DFT results

ZnCd6S2Se5 (R3m, No. 160)
functional: Stillinger-Weber (force field)
unit-cell volume (hexagonal axes): 1096 Å³
number of formula units Z: 3
volume per atom: 26.08 Å³

La5NaTe8 (I-4, No. 82)
functional: DFT-HSE06
unit-cell volume: 905.2 Å³
number of formula units Z: 2
volume per atom: 32.33 Å³

CoAgF3 (R-3, No. 148)
functional: r2SCAN+U
cell volume (hexagonal axes, Z = 6): 416.7 Å³

Ni4Sc5Mg (P4/mmm, No. 123)
functional: DFT-r2SCAN
volume of the unit cell: 172.0 Å³
number of atoms in the cell: 10

Ni3CoSi8 (Pm-3m, No. 221)
functional: DFT-r2SCAN
unit cell volume: 153.1 Å³
number of atoms in the cell: 12

Sr2GeTe2S2 (P21/m)
functional: r2SCAN+rVV10
conventional cell volume (Z = 2): 402.1 Å³
volume per atom: 28.72 Å³

BaSiTeO6 (P312, No. 149)
functional: DFT-r2SCAN
conventional cell volume: 125.6 Å³
number of atoms in the cell: 9
volume per atom: 13.96 Å³

BaBi2Nb2O9 (I4/mmm)
functional: DFT-HSE06
unit cell volume: 380.8 Å³
number of formula units Z: 2

Pd2Ag2Zn (I4/mmm)
functional: r2SCAN+SOC
conventional cell volume (10 atoms): 154.3 Å³

HAlO2 (Pmn21)
functional: DFT-r2SCAN
unit cell volume: 56.43 Å³
number of atoms in the cell: 8

AlInSc2N4 (P2/m, No. 10)
functional: DFT-r2SCAN
unit-cell volume: 88.19 Å³
number of formula units Z: 1
volume per atom: 11.02 Å³

Ga2InAlSc2N6 (C2, No. 5)
functional: SevenNet-l3i5 (machine-learned potential)
cell volume V (Z = 2): 259.0 Å³

Co4FePr (P-6m2, No. 187)
functional: DFT-r2SCAN
unit-cell volume (6 atoms): 88.14 Å³

W (Im-3m, No. 229)
functional: DFT-PBEsol
unit cell volume: 31.45 Å³
number of atoms in the cell: 2

In2AlAs3 (P3m1)
functional: MACE-MPA-0 (machine-learned potential)
conventional cell volume: 164.4 Å³
number of formula units Z: 1

Sn3Np (Pm-3m, No. 221)
functional: PET-OMat-S (machine-learned potential)
unit-cell volume: 101.3 Å³
number of atoms in the cell: 4

UPt2P2 (P4/nmm)
functional: HISS
conventional cell volume (Z = 2): 169.6 Å³

Al2Cr3MoC2 (P3m1, No. 156)
functional: r2SCAN+rVV10
unit cell volume (8 atoms): 91.55 Å³

Sn2Ru (I4/mcm, No. 140)
functional: DFT-HSE06
cell volume V: 231.1 Å³
number of formula units Z: 4

Ag2ZnCl4 (Aem2)
functional: DFT-PBEsol
volume of the conventional unit cell: 687.2 Å³
number of formula units Z: 4
volume per atom: 24.54 Å³

Ra2GdMoO6 (I4/mmm)
functional: r2SCAN+U
volume of the unit cell: 313.0 Å³
number of formula units Z: 2

AlYGe (P-62m, No. 189)
functional: OFR2
cell volume V (Z = 3): 179.0 Å³

Y4C2TeS (P-6m2, No. 187)
functional: DFT-r2SCAN
cell volume: 166.2 Å³
number of formula units Z: 1

Ga7C (P-1, No. 2)
functional: DFT-r2SCAN
volume of the unit cell (80 atoms): 1490 Å³

ThGdLa22O32Cl8 (P4mm, No. 99)
functional: DFT-r2SCAN
unit cell volume (64 atoms): 1249 Å³
volume per atom: 19.52 Å³

Sc4Lu (I4/mmm, No. 139)
functional: DFT-r2SCAN
unit cell volume (10 atoms): 258.5 Å³
volume per atom: 25.85 Å³

KDy(C2O4)(SO4)·H2O (P21/c, No. 14)
functional: r2SCAN+rVV10
unit cell volume: 729.0 Å³
number of atoms in the cell: 64

RhV2C (R3m, No. 160)
functional: r2SCAN+SOC
volume of the conventional unit cell (hexagonal axes): 136.4 Å³
number of atoms in the cell: 12
volume per atom: 11.37 Å³

pseudowollastonite-type BaGeO3
functional: DFT-r2SCAN
cell volume V (Z = 12): 1098 Å³

NbFeSr2O6 (P4/mmm, No. 123)
functional: DFT-PBEsol
remark: doubtful
conventional cell volume (10 atoms): 121.7 Å³

Li3Ta12O31 (Pm)
functional: DFT-r2SCAN
volume of the unit cell (46 atoms): 588.3 Å³

SrAg5 (P6/mmm)
functional: DFT-PBE
volume of the conventional unit cell (6 atoms): 133.9 Å³